DFT results

r2SCAN gives ZrSi(001)/Si(111) interface with B substituted for Si (2D concentration of 1.95×10¹⁴ atoms per cm²) (remark: a nearly equal site gives another shift; the contact is strongly strained; a lone dopant may differ; an idealized interface; this method failed its lab check) an energy relative to the main interface site (in place of Si, in the interior of ZrSi) of 0.53 eV.
r2SCAN predicts that Er₃Si₅(0001)/Si(111) interface with Ge substituted for Si (2D concentration of 1.3×10¹⁴ atoms per cm²) (remark: an idealized interface; this method failed its lab check) has an energy relative to the main interface site (in place of Si, in the interior of Si) of 0.14 eV, an energy relative to the main interface site (in place of Si, in the sixth atomic layer of Si) of 0.14 eV, an energy relative to the main interface site (in place of Si, in the third atomic layer of Si) of 0.16 eV, an energy relative to the main interface site (in place of Si, in the second atomic layer of Si) of 0.15 eV, an energy relative to the main interface site (in place of Si, in the first atomic layer of Si) of 0.00 eV and an energy relative to the main interface site (as an interstitial, in the interface) of 0.18 eV.
HSE06 gives P in place of Si at the interface of NiSi(010) on Si(001) (1.69×10¹⁴ per cm²) (remark: an idealized interface; the same calculation in r2SCAN failed its lab check) an energy relative to the main interface site (in place of Si, in the interior of Si) of 0.83 eV, an energy relative to the main interface site (in place of Si, in the third atomic layer of Si) of 0.29 eV, an energy relative to the main interface site (in place of Si, in the first atomic layer of NiSi) of 0.00 eV and an energy relative to the main interface site (in place of Si, in the interior of NiSi) of 0.66 eV.
HSE06 predicts that P in place of Ge at the interface of GeO2 on Ge(111) (1.79×10¹⁴ per cm²) (remark: energies inside the insulator are largely the cost of charging the slab; an idealized interface; this method failed its lab check) has an energy relative to the main interface site (in place of Ge, in the interior of Ge) of 1.23 eV and an energy relative to the main interface site (in place of Ge, in the interface) of -0.02 eV.
r2SCAN gives interstitial H at the WSi₂(110)/Si(111) interface (2D concentration of 1.95×10¹⁴ atoms per cm²) (remark: another sort of site lies lower; a nearly equal site gives another shift; the contact is strongly strained; a lone dopant may differ; an idealized interface; this method failed its lab check) an energy relative to the main interface site (as an interstitial, in the interior of Si) of 1.19 eV, an energy relative to the main interface site (in place of Si, in the second atomic layer of Si) of -0.91 eV, an energy relative to the main interface site (as an interstitial, in the interface) of 0.00 eV and an energy relative to the main interface site (as an interstitial, in the interior of WSi2) of 1.20 eV.
HSE06 predicts that Y₃Si₅(0001)/Si(111) interface with Se substituted for Si (2D concentration of 1.3×10¹⁴ atoms per cm²) (remark: a lone dopant may differ; an idealized interface; the same calculation in r2SCAN failed its lab check) has an energy relative to the main interface site (in place of Si, in the interior of Si) of 1.77 eV, an energy relative to the main interface site (in place of Si, in the third atomic layer of Si) of 1.64 eV, an energy relative to the main interface site (in place of Si, in the second atomic layer of Y3Si5) of 0.00 eV and an energy relative to the main interface site (in place of Si, in the interior of Y3Si5) of -0.95 eV.